[r²SCAN] NdNi9In2 [#127]: energy above the hull (EAH) = 0.0 meV per atom, DOS at E_F = 0.77 per eV per atom, band-structure Sommerfeld coefficient γ_band = 21.7 mJ/(mol K²), mass per unit volume = 9.16 g/cc, total magnetic moment without the 4f contribution = 0.00 μB per formula unit
[r2SCAN+rVV10] SrCoSb2 [#11]: energy above the hull (EAH) = 102 meV per atom, cohesive energy (E_coh) = 3.66 eV atom⁻¹, DOS at E_F = 0.35 per eV per atom, band-structure Sommerfeld coefficient γ_band = 3.32 mJ/(mol K²), mass per unit volume = 6.28 g/cc, formation energy E_f calculated with spin–orbit coupling (SOC) = -0.530 eV atom⁻¹
[r²SCAN] NbNiRuRh [#47]: energy above the hull (EAH) = 14 meV per atom, cohesive energy (E_coh) = 6.04 eV atom⁻¹, DOS at E_F = 0.76 per eV per atom, band-structure Sommerfeld coefficient γ_band = 7.16 mJ/(mol K²), mass per unit volume = 10.77 g/cc
[r²SCAN] La6InSi2 [Immm]: energy above the hull (EAH) = 11 meV per atom, cohesive energy (E_coh) = 4.49 eV atom⁻¹, DOS at E_F = 0.78 per eV per atom, band-structure Sommerfeld coefficient γ_band = 16.56 mJ/(mol K²), mass per unit volume = 5.88 g/cc
[r²SCAN] AgRhTeO6 [#163]: energy above the hull (EAH) = 40 meV per atom, cohesive energy (E_coh) = 3.83 eV atom⁻¹, DOS at E_F = 0.48 per eV per atom, band-structure Sommerfeld coefficient γ_band = 10.17 mJ/(mol K²), mass per unit volume = 6.50 g/cc, formation energy E_f calculated with spin–orbit coupling (SOC) = -0.755 eV atom⁻¹
[r²SCAN] HfZr2Ni3PdAs4 [Pm]: energy above the hull (EAH) = 50 meV per atom, cohesive energy (E_coh) = 5.13 eV atom⁻¹, DOS at E_F = 0.13 per eV per atom, band-structure Sommerfeld coefficient γ_band = 3.4 mJ/(mol K²), mass per unit volume = 8.57 g/cc, formation energy E_f calculated with spin–orbit coupling (SOC) = -0.833 eV atom⁻¹
[r²SCAN] La3NiZn3 [#44]: energy above the hull (EAH) = 27 meV per atom, cohesive energy (E_coh) = 3.30 eV atom⁻¹, DOS at E_F = 0.83 per eV per atom, band-structure Sommerfeld coefficient γ_band = 13.72 mJ/(mol K²), mass per unit volume = 6.52 g/cc
[r²SCAN] PrPdP [#194]: energy above the hull (EAH) = 0.0 meV per atom, DOS at E_F = 0.29 per eV per atom, band-structure Sommerfeld coefficient γ_band = 2.04 mJ/(mol K²), mass per unit volume = 7.48 g/cc
[r²SCAN] Ti6NbRu5 [#71]: energy above the hull (EAH) = 56 meV per atom, cohesive energy (E_coh) = 6.15 eV atom⁻¹, DOS at E_F = 0.66 per eV per atom, band-structure Sommerfeld coefficient γ_band = 18.8 mJ/(mol K²), mass per unit volume = 8.27 g/cc
[r²SCAN] LaFeRhSi2 [I-4m2]: energy above the hull (EAH) = 42 meV per atom, cohesive energy (E_coh) = 5.46 eV atom⁻¹, DOS at E_F = 0.58 per eV per atom, band-structure Sommerfeld coefficient γ_band = 6.85 mJ/(mol K²), mass per unit volume = 6.81 g/cc
[r²SCAN] MnNi2Cu [#123]: energy above the hull (EAH) = 68 meV per atom, cohesive energy (E_coh) = 4.21 eV atom⁻¹, DOS at E_F = 0.46 per eV per atom, band-structure Sommerfeld coefficient γ_band = 4.32 mJ/(mol K²), mass per unit volume = 8.48 g/cc
[r²SCAN] YAgGa3 [I-4m2]: energy above the hull (EAH) = 0.0 meV per atom, cohesive energy (E_coh) = 3.58 eV atom⁻¹, DOS at E_F = 0.19 per eV per atom, band-structure Sommerfeld coefficient γ_band = 2.25 mJ/(mol K²), mass per unit volume = 7.11 g/cc
[r²SCAN] Mg5Pt [P-62m]: energy above the hull (EAH) = 83 meV per atom, cohesive energy (E_coh) = 2.70 eV atom⁻¹, DOS at E_F = 0.37 per eV per atom, band-structure Sommerfeld coefficient γ_band = 5.22 mJ/(mol K²), mass per unit volume = 4.64 g/cc, formation energy E_f calculated with spin–orbit coupling (SOC) = -0.319 eV atom⁻¹
[r²SCAN] Nb3Pt4Al2 [#12]: energy above the hull (EAH) = 0.0 meV per atom, cohesive energy (E_coh) = 6.31 eV atom⁻¹, DOS at E_F = 0.34 per eV per atom, band-structure Sommerfeld coefficient γ_band = 7.29 mJ/(mol K²), mass per unit volume = 13.1 g/cc, formation energy E_f calculated with spin–orbit coupling (SOC) = -0.834 eV atom⁻¹
[r²SCAN] Mg5Ni6In [#65]: energy above the hull (EAH) = 48 meV per atom, cohesive energy (E_coh) = 3.36 eV atom⁻¹, DOS at E_F = 0.34 per eV per atom, band-structure Sommerfeld coefficient γ_band = 9.7 mJ/(mol K²), mass per unit volume = 5.83 g/cc
[r²SCAN] Nb5Sb4 [#87]: energy above the hull (EAH) = 0.0 meV per atom, cohesive energy (E_coh) = 5.07 eV atom⁻¹, DOS at E_F = 0.46 per eV per atom, band-structure Sommerfeld coefficient γ_band = 9.72 mJ/(mol K²), mass per unit volume = 8.18 g/cc, formation energy E_f calculated with spin–orbit coupling (SOC) = -0.367 eV atom⁻¹ [measured: density 8.17 g/cm³]